Computed values

Calculations on Pd7In (space group I4/mmm) (+1% uniaxial strain along [100]) with r²SCAN yield a lowest zone-center optical phonon frequency (negative if imaginary) of 92.51 cm^-1.
Calculations on tetragonal Rb2FeF4 (space group I4/mmm) with r²SCAN+U yield a hydrostatic pressure coefficient of the energy gap of 45.5 meV/GPa, a computed volume deformation potential of the band gap aV of -1.97 eV, a computed dE_g^dir/d ln V of -1.95 eV, a logarithmic derivative of the magnetic moment with respect to volume of 0.03 and a bulk modulus of 43.2 GPa.
Calculations on hexagonal TiPdAs (space group P-62m) with r²SCAN yield an elastic tensor component C11 of 236 GPa, an elastic tensor component C12 of 116 GPa, an elastic tensor component C13 of 111 GPa, an elastic tensor component C33 of 211 GPa and an elastic tensor component C44 of 72.9 GPa.
With r²SCAN, we obtain for tetragonal SnP a first-neighbor distance r(Sn–P) of 2.61 angstrom.
With HSE, we obtain for N-Nb2O5 (under biaxial strain of +3% in the (100) plane, other dimensions fixed) an average nearest-neighbor distance of 1.857 angstrom, a shortest Nb–neighbor distance in the first coordination shell of 1.718 angstrom and a maximum first-shell Nb–neighbour separation r_max of 2.559 angstrom.
With PBEsol+DMFT, we obtain for trigonal Ru2BiO6 (space group P-31m) a largest persistent d-electron local moment in the paramagnet of 1.501 μB, a maximum equal-time d-shell moment of 2.060 μB and a quasiparticle mass enhancement 1/Z of 3.183.
Calculations on ZrRuIrAl (space group F-43m) with r²SCAN shifted to the HSE06 gap yield a long-wavelength refractive index of 5.55, an ε∞ of 30.8, a refractive index n (λ = 589 nm) of 5.06, an E_onset (direct absorption, α = 1/μm) of 0.74 eV, a computed onset–gap separation (E_onset − E_gap) of 0.05 eV and an E_onset (direct absorption, α = 10/μm) of 0.90 eV.
With r²SCAN+rVV10, we obtain for CuRhO2 (10-14)/CdTe (110) a shortest interatomic distance across the interface of 2.16 angstrom.
With PET-MAD-S 1.6 (machine-learned potential), we obtain for triclinic CdHgZn2Se3Te (space group P1) a polycrystalline shear wave velocity of 1.801 km s⁻¹ and a Debye temperature from elastic constants of 199.8 K.
With r²SCAN, we obtain for cubic Ra2PtCmO6 (space group Fm-3m) a computed bandgap of 0.00 eV.
With HSE06 + spin-orbit coupling, we obtain for positive charge carriers (holes) in monoclinic AgInF4 (space group P2_1/c) a Seebeck coefficient at 300 K and a carrier concentration of 1e+18 cm⁻³ of 705 μV K⁻¹, a Seebeck coefficient at 300 K and a carrier concentration of 1e+19 cm⁻³ of 507 μV K⁻¹, a Seebeck coefficient at 300 K and a carrier concentration of 1e+20 cm⁻³ of 310 μV K⁻¹ and a Seebeck coefficient at 300 K and a carrier concentration of 1e+21 cm⁻³ of 125 μV K⁻¹.
With r²SCAN, we obtain for monoclinic CrNiIr (space group P2_1/m) an enthalpy of formation of -0.10 eV atom⁻¹.
With r²SCAN+rVV10, we obtain for SrPd2Bi (space group Pmmn) an enthalpy of formation of -0.64 eV atom⁻¹.
With HSE, we obtain for a neutral Cu vacancy (V_Cu) in monoclinic CuIn4 (space group C2/m) (In-rich environment, 30 atoms per supercell) (remark: doubtful: it includes the strain energy of another functional's geometry) an energy of formation of 0.57 eV.
With GGA-PBEsol, we obtain for YRu2In2C (space group P4/mmm) a lowest zone-center optical phonon frequency (negative if imaginary) of -48.16 cm^-1.
Calculations on orthorhombic Fe13Pt3 (space group Amm2) with r²SCAN yield a product of resistivity and electron mean free path along the least favourable axis of 14.0 ×10⁻¹⁶ Ω m² and a spin polarisation of the current of 85 %.
With r²SCAN, we obtain for tetragonal CaIr4In2Ge4 (space group I-42m) an elastic tensor component C11 of 267 GPa, an elastic tensor component C12 of 58.8 GPa, an elastic tensor component C13 of 113 GPa, an elastic tensor component C33 of 239 GPa, an elastic tensor component C44 of 99.8 GPa and an elastic tensor component C66 of 63.0 GPa.
With r²SCAN with HSE06's shift, we obtain for amorphous Ge21As18Se61 (remark: a learned potential made the glass) a n(1550 nm) of 2.609.
Calculations on orthorhombic Ba2Pd3O5 (space group Cmmm) with r²SCAN yield a near-Fermi-level density of states (DOS, window half-width ≈ 0.2 eV) of 0.560 states/eV per atom.
Calculations on dilute-limit Ba incorporation in full-Heusler Co2MnSi with r²SCAN (remark: it replaces Mn; with a chemical potential of -1.0 eV for the replaced atom) yield a dissolution energy from the elemental solute of 6.69 eV.
Calculations on monoclinic SrCa5P4 (space group C2/m) with HSE yield a computed smallest direct gap of 1.43 eV and a computed fundamental gap including spin–orbit effects of 1.24 eV.
Calculations on orthorhombic ZrNbCo (space group Imma) with r²SCAN yield an enthalpy of formation of -0.08 eV atom⁻¹.
Calculations on orthorhombic BaPd3Sb (space group Imma) with r²SCAN yield a Drude plasma frequency of 2.76 eV, a √⟨v_F²⟩ of 4.78 ×10⁵ m/s, an electrical resistivity times electron MFP of 32.8 ×10⁻¹⁶ Ω m², an ωp,min of 2.44 eV, a Drude plasma energy (maximum over directions) of 3.05 eV and a ρ × λ (best axis) of 28.8 ×10⁻¹⁶ Ω m².
With r²SCAN, we obtain for triclinic Na2CaP2O7 (space group P-1) a dimensionless Fröhlich coupling strength for electrons of 3.23, an electron-polaron binding energy Eb of 189 meV, an electron-polaron mass m_pol of 1.1 m_e and an average ħω_LO of 56 meV.